ZrNb2As [No. 63]
functional: r2SCAN
plasma energy ħω_p: 3.66 eV
root mean square (RMS) electron velocity on the Fermi surface: 4.74 ×10⁵ m/s
ρ·λ: 18.4 ×10⁻¹⁶ Ω m²
ωp,min: 3.57 eV
maximum plasma frequency: 3.71 eV
resistivity × MFP along the best axis: 17.8 ×10⁻¹⁶ Ω m²